r²SCAN predicts that In(Ge) (site 1 of 2) in ordered Hf0.5Zr0.5GeO4 (space group C2) (1 of 4 replaced) has a substitution energy of 2.90 eV.

r²SCAN predicts that Hf6OsBi2 (space group P-62m) has a magnetization M of 0.00 Bohr magnetons per atom.

In experiments on K2NaAlF6 (Fm-3m), the density is 2.99 g/cm³ (elpasolite, measured specific gravity). r2SCAN+rVV10 predicts that K2NaAlF6 (dipotassium sodium hexafluoroaluminate) (space group Fm-3m) has a ρ_calc of 3.10 g/cm^3, a ΔE vs. competing phases of -51 meV per atom and an atomization energy per atom of 4.72 eV atom⁻¹.

HSE06 predicts that Sc2AlTe2Br5 (space group C2/m) has a calculated bandgap energy of 1.39 eV.

GGA-PBEsol gives CsAu3Te2 (space group P-3m1) an E_form of -0.30 eV atom⁻¹.

LDA gives TiHfCO (space group P4/mmm) a DOS near EF (about ±0.2 eV) of 0.377 states/eV per atom and an avg. Fermi velocity vF of 6.403 10⁵ m/s.

HSE06+D3 predicts that NaSbTeSe (space group Pm) has an average volume per atom of 27.8 A^3/atom.

PBE0@PBE predicts that Sr2Zr2O3S3 (space group Pmmm) has a calculated bandgap energy of 2.97 eV.

r2SCAN+rVV10 gives Ca5Y4Te11 (space group R-3m) an average volume per atom of 33.3 A^3/atom.

r2SCAN+rVV10 predicts that PdICl (space group P21/c) has an average volume per atom of 27.1 A^3/atom.

r²SCAN gives rock-salt CaS (space group Fm-3m) (at 2 GPa) a harmonic average of the effective mass of holes over crystal directions of 0.499 m0.

r2SCAN+rVV10 predicts that Rb2HgSnTe4 (space group I-42m) has a magnetization M of 0.00 Bohr magnetons per atom.